According to DFT (r2SCAN), HfPt4Al3 (space group R-3m) has a spectral reflectance R(λ) at 450 nm of 49 %, a spectral reflectance R(λ) at 550 nm of 58 %, a spectral reflectance R(λ) at 633 nm of 65 % and a spectral reflectance R(λ) at 650 nm of 65 %. At the DFT (r2SCAN) level, Pd5ScS (space group P4/mmm) shows a spectral reflectance R(λ) at 450 nm of 48 %, a spectral reflectance R(λ) at 550 nm of 54 %, a spectral reflectance R(λ) at 633 nm of 58 % and a spectral reflectance R(λ) at 650 nm of 58 %.